With r²SCAN+rVV10, we obtain for Th2Ga2Te (space group R-3m) a CIELAB lightness L* of 73, an a* value of 1, a CIE 1976 b* coordinate of 3 and a CIE 1976 a,b chroma of 4.
With HSE, we obtain for ordered Sn$_{0.5}$Ge$_{0.125}$Si$_{0.375}$ (space group Cm) a direction-averaged hole mass m$_h$ (harmonic mean) of 0.096 mₑ and a Ge$_5$Si$_3$–Sn$_5$Si$_3$ mixing energy (Cm endmembers as reference) of 8.371 meV/atom.
With r²SCAN shifted to the HSE06 gap, we obtain for CaSiP2 (space group I-42d) an ordinary refractive index at 589 nm of 3.28 and a n (E ∥ c, λ = 589 nm) of 3.10.
With r²SCAN, we obtain for Zr4CoGe (space group P4/mcc) a mean net atomic charge of Zr from Bader analysis of 0.84 e, a mean net atomic charge of Co from Bader analysis of -1.82 e and a mean net atomic charge of Ge from Bader analysis of -1.56 e.
With r²SCAN+U shifted to the HSE06 gap, we obtain for K$_2$U(PO$_4$)$_2$ (space group P$\bar{3}$) an ordinary refractive index at 589 nm of 1.60 and a n (E ∥ c, λ = 589 nm) of 1.61.
Calculations on an InAs$_{1-x}$P$_x$ (x = 0.5625)/GaSb heterostructure on GaSb(001) with HSE06 + spin-orbit coupling yield a conduction band offset ΔE$_c$ (positive if lower in InAs$_{0.4375}$P$_{0.5625}$) of 0.611 eV, a valence band offset ΔE$_v$ (positive if lower in GaSb) of -0.667 eV, a calculated band gap E$_g$ of InAs$_{0.4375}$P$_{0.5625}$ of 0.645 eV and a calculated band gap E$_g$ of GaSb of 0.589 eV.
With sX-LDA, we obtain for a (010) slab of Pb$_2$HgO$_2$Cl$_2$ (space group C2/m) (9.7 Å thick film) a calculated direct gap E$_g$,dir of 3.370 eV.
With GGA-PBEsol, we obtain for TiCo$_4$Cu (space group F$\bar{4}$3m) a V/N of 11.4 Å3/atom.
With r²SCAN, we obtain for Ag$_2$Au$_3$In (space group C2) a heat of formation of -0.12 eV per atom.
With r²SCAN, we obtain for CuMnIO$_6$ (space group P4$_2$nm) a highest spin moment in any atom-centred sphere of 3.19 μ_B, a mean spin splitting ⟨ΔE$_s$⟩ of the filled bands (topmost 1 eV) of 0.046 eV, a mean spin splitting ⟨ΔE$_s$⟩ of the empty bands (lowest 1 eV) of 0.063 eV and a stabilization energy of the best altermagnetic state over the best competing magnetic state of 9.9 meV per magnetic atom.
With r²SCAN+U+rVV10, we obtain for Cu$_3$(TeO$_3$)$_2$Br$_2$ (space group C2/m) a size of the spin moment per copper atom with spin-orbit interaction included of 0.67 μ_B.
With r²SCAN, we obtain for malayaite (CaSnSiO$_5$) a calculated band gap of 4.25 eV.
With CHGNet 0.3.0 (machine-learned potential), we obtain for Ca3SnSe4 (space group P4/mmm) a V/N of 27.0 Å3/atom.
Calculations on ThRh2Si2 (space group I4/mmm) with r²SCAN (remark: without LO-TO splitting) yield a highest Γ-point phonon frequency of 399 1/cm.
Calculations on R-3c GaF3(01-12) on C2/c Ta2O5(111) with r²SCAN+rVV10 yield a separation work of 1.11 J/m^2, a shortest interatomic distance across the interface of 1.83 Å and an interface dipole of 1.76 eV.
Calculations on a film of Mo$_3$Bi on Al$_2$O$_3$ with r²SCAN with HSE06 band edges (remark: a learned potential made the glass; doubtful) yield a p-type Schottky barrier of 4.17 eV.
With r²SCAN, we obtain for V$_2$Ag$_3$Sb$_4$ (space group P6$_3$/mmc) a net spin magnetic moment including spin–orbit interaction of 0.09 μB per formula unit.
Calculations on CuCd$_2$NpO$_6$ (space group C2/m) with r²SCAN+U yield a size of the spin moment per copper atom with spin-orbit interaction included of 0.67 μ_B and a size of the spin moment per neptunium atom with spin-orbit interaction included of 0.94 μ_B.
Calculations on MnNiPd$_2$ (space group I4/mmm) with r²SCAN yield a heat of formation of -0.25 eV per atom.
With r²SCAN, we obtain for Er$_3$Cu$_3$Sb$_4$ (space group I$\bar{4}$3d) a modulus of rigidity (G) of 56.2 GPa, a tensile modulus of 138 GPa, a Poisson's coefficient ν of 0.23, a ρ of 9.17 g cm⁻³, an inverse volume compressibility of 85.6 GPa and a universal anisotropy factor A$_U$ of 0.00.
With HSE, we obtain for InY$_2$Al$_4$N$_7$ (space group R3m) a calculated direct gap E$_g$,dir of 2.486 eV.
Calculations on La$_2$PdGa$_2$ (space group C2/m) with r²SCAN yield an ε$_2$ at 3 eV excluding the intraband (Drude) term of 8.5 and an ε$_2$ at 5 eV excluding the intraband (Drude) term of 7.6.
Calculations on LaCdO (space group P4/nmm) with r²SCAN yield a net spin moment of 0.00 Bohr magnetons per atom.
With r²SCAN+U, we obtain for BiNiSbO6 (space group P42nm) a distance to the convex hull of 17 meV/atom, a ρ of 7.54 g cm⁻³ and an energy of formation including the spin-orbit interaction of -1.279 eV per atom.